{"compound": "CaAu", "space_group": "Cmcm", "method": "DFT (r2SCAN)", "mean on site force constant (Ca) [N/m]": 58, "mean on site force constant (Au) [N/m]": 58}
{"compound": "rock-salt zinc oxide", "space_group": "No. 225", "method": "DFT (r2SCAN)", "mean on site force constant (Zn) [N/m]": 135, "mean on site force constant (O) [N/m]": 136}
{"compound": "rock-salt sodium hydride", "method": "DFT (r2SCAN)", "mean on site force constant (Na) [N/m]": 39, "mean on site force constant (H) [N/m]": 33}
{"compound": "Ag3PO4", "space_group": "Pmn21", "method": "DFT (r2SCAN)", "mean on site force constant (Ag) [N/m]": 58, "mean on site force constant (P) [N/m]": 896, "mean on site force constant (O) [N/m]": 294}
{"compound": "WTe2", "space_group": "Pmn21", "method": "r2SCAN+rVV10", "mean on site force constant (W) [N/m]": 276, "mean on site force constant (Te) [N/m]": 148}
{"compound": "Al1 Au1 Te1", "space_group": "No. 12", "method": "r2SCAN+rVV10", "mean on site force constant (Au) [N/m]": 119, "mean on site force constant (Al) [N/m]": 136, "mean on site force constant (Te) [N/m]": 99}
{"compound": "potassium nickel(IV) periodate", "space_group": "No. 149", "method": "DFT (r2SCAN)", "mean on site force constant (K) [N/m]": 40, "mean on site force constant (Ni) [N/m]": 569, "mean on site force constant (I) [N/m]": 802, "mean on site force constant (O) [N/m]": 247}
{"compound": "F1 N1 Pd1", "space_group": "No. 2", "method": "r2SCAN+rVV10", "mean on site force constant (Pd) [N/m]": 275, "mean on site force constant (N) [N/m]": 794, "mean on site force constant (F) [N/m]": 103}
{"compound": "Co1 K2 O2", "space_group": "No. 14", "method": "r2SCAN+U", "mean on site force constant (K) [N/m]": 44, "mean on site force constant (Co) [N/m]": 245, "mean on site force constant (O) [N/m]": 148}
{"compound": "nickel formate dihydrate", "space_group": "No. 14", "method": "r2SCAN+U+rVV10", "mean on site force constant (Ni) [N/m]": 219, "mean on site force constant (H) [N/m]": 244, "mean on site force constant (C) [N/m]": 934, "mean on site force constant (O) [N/m]": 479}
{"compound": "F5 Rb1 Se1", "space_group": "No. 62", "method": "DFT (r2SCAN)", "mean on site force constant (Rb) [N/m]": 32, "mean on site force constant (Se) [N/m]": 508, "mean on site force constant (F) [N/m]": 123}
{"compound": "In1 La2 O7 Sb1", "space_group": "No. 74", "method": "DFT (r2SCAN)", "mean on site force constant (La) [N/m]": 196, "mean on site force constant (In) [N/m]": 247, "mean on site force constant (Sb) [N/m]": 544, "mean on site force constant (O) [N/m]": 179}
{"compound": "Al1 N1 Nd2 O3", "space_group": "No. 107", "method": "DFT (r2SCAN)", "mean on site force constant (Nd) [N/m]": 211, "mean on site force constant (Al) [N/m]": 324, "mean on site force constant (O) [N/m]": 200, "mean on site force constant (N) [N/m]": 178}
{"compound": "wurtzite CdS", "space_group": "P63mc", "method": "r2SCAN+rVV10", "mean on site force constant (Cd) [N/m]": 98, "mean on site force constant (S) [N/m]": 128}
{"compound": "lithium beryllium silicate", "space_group": "No. 20", "method": "DFT (r2SCAN)", "mean on site force constant (Li) [N/m]": 82, "mean on site force constant (Be) [N/m]": 251, "mean on site force constant (Si) [N/m]": 768, "mean on site force constant (O) [N/m]": 323}
{"compound": "bismuth oxyselenide", "space_group": "No. 139", "method": "DFT (r2SCAN)", "mean on site force constant (Bi) [N/m]": 131, "mean on site force constant (O) [N/m]": 127, "mean on site force constant (Se) [N/m]": 49}
{"compound": "Ca2 Ga1 O5 Rh1", "space_group": "No. 36", "method": "DFT (r2SCAN)", "mean on site force constant (Ca) [N/m]": 136, "mean on site force constant (Ga) [N/m]": 321, "mean on site force constant (Rh) [N/m]": 458, "mean on site force constant (O) [N/m]": 198}
{"compound": "Hf1 P2 S6", "space_group": "No. 43", "method": "r2SCAN+rVV10", "mean on site force constant (Hf) [N/m]": 212, "mean on site force constant (P) [N/m]": 385, "mean on site force constant (S) [N/m]": 164}
{"compound": "calcite-type aluminum orthoborate", "method": "DFT (r2SCAN)", "mean on site force constant (Al) [N/m]": 296, "mean on site force constant (B) [N/m]": 647, "mean on site force constant (O) [N/m]": 394}
{"compound": "vanadium(III) oxyfluoride", "space_group": "No. 4", "method": "r2SCAN+U", "mean on site force constant (V) [N/m]": 321, "mean on site force constant (O) [N/m]": 229, "mean on site force constant (F) [N/m]": 123}
{"compound": "α-barium pyrophosphate", "method": "DFT (r2SCAN)", "mean on site force constant (Ba) [N/m]": 102, "mean on site force constant (P) [N/m]": 1020, "mean on site force constant (O) [N/m]": 335}
{"compound": "tungsten sulfoselenide", "space_group": "No. 164", "method": "r2SCAN+rVV10", "mean on site force constant (W) [N/m]": 407, "mean on site force constant (Se) [N/m]": 216, "mean on site force constant (S) [N/m]": 216}
{"compound": "LaPd2Si2", "space_group": "I4/mmm", "method": "DFT (r2SCAN)", "mean on site force constant (La) [N/m]": 112, "mean on site force constant (Pd) [N/m]": 87, "mean on site force constant (Si) [N/m]": 125}
{"compound": "Cs2 H4 Pt1", "space_group": "No. 136", "method": "DFT (r2SCAN)", "mean on site force constant (Cs) [N/m]": 26, "mean on site force constant (Pt) [N/m]": 337, "mean on site force constant (H) [N/m]": 89}
{"compound": "Rb1 S4 Y1", "space_group": "No. 125", "method": "DFT (r2SCAN)", "mean on site force constant (Rb) [N/m]": 31, "mean on site force constant (Y) [N/m]": 137, "mean on site force constant (S) [N/m]": 132}
{"compound": "C15 Laves phase BaRh2", "method": "DFT (r2SCAN)", "mean on site force constant (Ba) [N/m]": 87, "mean on site force constant (Rh) [N/m]": 65}
{"compound": "Bi3 Sb1 Te6", "space_group": "No. 166", "method": "r2SCAN+rVV10", "mean on site force constant (Bi) [N/m]": 71, "mean on site force constant (Sb) [N/m]": 66, "mean on site force constant (Te) [N/m]": 66}
{"compound": "Sb1 Sc1 Te3", "space_group": "No. 62", "method": "r2SCAN+rVV10", "mean on site force constant (Sc) [N/m]": 101, "mean on site force constant (Sb) [N/m]": 86, "mean on site force constant (Te) [N/m]": 86}
{"compound": "Nb3SeI3Br4", "space_group": "P3m1", "method": "r2SCAN+rVV10", "mean on site force constant (Nb) [N/m]": 244, "mean on site force constant (Se) [N/m]": 197, "mean on site force constant (I) [N/m]": 90, "mean on site force constant (Br) [N/m]": 97}
{"compound": "spinel zirconium(IV) nitride", "method": "DFT (r2SCAN)", "mean on site force constant (Zr) [N/m]": 276, "mean on site force constant (N) [N/m]": 205}
{"compound": "La4 N2 S3", "space_group": "No. 58", "method": "DFT (r2SCAN)", "mean on site force constant (La) [N/m]": 157, "mean on site force constant (N) [N/m]": 133, "mean on site force constant (S) [N/m]": 87}
{"compound": "La2 O7 Sb1 Sc1", "space_group": "No. 74", "method": "DFT (r2SCAN)", "mean on site force constant (La) [N/m]": 202, "mean on site force constant (Sc) [N/m]": 217, "mean on site force constant (Sb) [N/m]": 553, "mean on site force constant (O) [N/m]": 181}